Simulation summary

Y2NiPtBi2 (space group Pm) | r²SCAN | energy above hull (E_hull) 11 meV atom⁻¹ | atomization energy per atom 4.81 eV/atom | N(EF) 0.004 per eV per atom | bare Sommerfeld coefficient 0.06 mJ/(mol K²) | ρ_calc 9.87 g/cc | SOC-corrected formation energy -0.900 eV/atom
RuPdZnGa (space group Pmmm) | PBEsol+DMFT | electronic specific-heat coefficient γ 3.792 mJ/(mol K²)
Mn5Fe5Ga2 (space group C2/m) | r²SCAN | energy above hull (E_hull) 103 meV atom⁻¹ | atomization energy per atom 3.77 eV/atom | N(EF) 0.52 per eV per atom | bare Sommerfeld coefficient 14.8 mJ/(mol K²) | ρ_calc 7.36 g/cc
Cs2AgCl3 (space group Pnma) | r2SCAN+rVV10 | entropy of lattice vibrations at 50 K 64.8 J/(mol K) | entropy of lattice vibrations at 100 K 138.6 J/(mol K) | entropy of lattice vibrations at 200 K 231.6 J/(mol K) | entropy of lattice vibrations at 298 K 289.2 J/(mol K) | entropy of lattice vibrations at 600 K 392.4 J/(mol K) | entropy of lattice vibrations at 1000 K 468.6 J/(mol K)